Calculated properties

PBEsol+DMFT gives a (0001) slab of Ni2Co (~12 Å thick ({111} of the parent cubic lattice), outermost Ni replaced by Fe) a γel of 45.18 mJ/(mol K²).